Compound, Symmetry, Method, Remark, ΔE_mix vs. P4/mmm MgHfZn2 and P4/mmm MgHfCd2 [meV per atom]
MgHfZnCd, "Pmmm, #47", BLYP, doubtful: it includes the strain energy of another functional's geometry, 24.57